Simulation summary

orthorhombic Cl2Pb, at 2 GPa / PBEsol / lowest zone-center optical phonon frequency (negative if imaginary) 26.45 cm-1 / average linear thermal expansion coefficient at 300 K 19.77 10⁻⁶/K / Grüneisen constant γ at 300 K 1.508 / constant-pressure heat capacity (Cp) at 300 K 74.16 J/(mol K) / absolute entropy at 298.15 K 127.71 J/(mol K) [observed: Cl2Pb (C23, Pnma) at ambient pressure: heat capacity 77.1 J/(mol K) (298.15 K); Cl2Pb (Pnma) at ambient pressure: linear thermal expansion coefficient 31 10⁻⁶/K (293 to 393 K), standard entropy 32.5 cal/(mol K) (single crystal, 298 K, emf cell measurements)]
rhombohedral ordered KTa0.5Nb0.5O3 [No. 160] / r2SCAN / lowest zone-center optical phonon frequency (negative if imaginary) 146.8 cm-1 / average linear thermal expansion coefficient at 300 K 2.744 10⁻⁶/K / Grüneisen constant γ at 300 K 0.469 / constant-pressure heat capacity (Cp) at 300 K 99.90 J/(mol K) / absolute entropy at 298.15 K 102.55 J/(mol K)